Computed values

1. ZnTe (F-43m), -3.6% biaxial strain in the (001) plane: DFT-PBEsol hole conductivity effective mass (directional harmonic mean) 0.185 m_e, Hill shear modulus 23.46 GPa, Young's modulus (Voigt–Reuss–Hill average) 62.29 GPa, E_strained − E_unstrained 18.30 meV per atom, polycrystalline Poisson's ratio ν (Hill average) 0.328 [experiment: unstrained ZnTe (F-43m): shear modulus = 23.5 GPa, Young's modulus = 60 GPa (polycrystal, 298 K), Poisson's ratio = 0.3; unstrained ZnTe (zincblende, F-43m): hole mass = 0.6 m_e]
2. tetragonal GaB2N2P (I-4m2, No. 119): r²SCAN+rVV10 hole conductivity effective mass (directional harmonic mean) 0.340 m_e